{"formula": "TiVO4", "sg": "Pmn21", "xc": "MACE-MPA-0 (machine-learned potential)", "unit cell volume [Å³]": 126.6, "number of formula units Z": 2}
{"formula": "AgIn3P2Te2", "sg": "P-4m2", "xc": "SevenNet-l3i5 (machine-learned potential)", "unit cell volume [Å³]": 244.1, "number of formula units Z": 1, "volume per atom [Å³]": 30.52}